HSE06 + SOC gives positive charge carriers (holes) in monoclinic AlK3O3 in C2/m, No. 12 (remark: The holes are so heavy that they may hop rather than move in bands, which the calculation assumes) a thermopower S with 1e+18 carriers/cm³ at 600 K of 843 μV K⁻¹, a thermopower S with 1e+19 carriers/cm³ at 600 K of 644 μV K⁻¹, a thermopower S with 1e+20 carriers/cm³ at 600 K of 446 μV K⁻¹ and a thermopower S with 1e+21 carriers/cm³ at 600 K of 248 μV K⁻¹.
r2SCAN gives tetragonal AsMn2Pt9 in P4/mmm, No. 123 a Drude plasma frequency of 3.86 eV, a r.m.s. Fermi speed of 3.62 ×10⁵ m/s, a ρλ of 13.3 ×10⁻¹⁶ Ω m², a minimum plasma energy ħω_p of 3.48 eV, a maximum plasma frequency of 4.03 eV and an electrical resistivity times electron mean free path (ρ·λ) for transport along the best axis of 12.4 ×10⁻¹⁶ Ω m².